Simulation summary

Compound  Space group  Method  Result
Nb2Rh2AlSb  I-42d  r²SCAN  volume of the conventional unit cell (Z = 4) 448.6 Å³
MgCu5S3Te3  P3m1  r²SCAN  volume of the conventional unit cell 258.8 Å³; number of atoms in the cell 12; volume per atom 21.56 Å³
BaPbZr2O6  Amm2  LDA  volume of the conventional unit cell 285.8 Å³; number of formula units Z 2
Sr3Cu4Zn2  C2/m  r²SCAN  volume of the conventional unit cell 415.8 Å³; number of atoms in the cell 18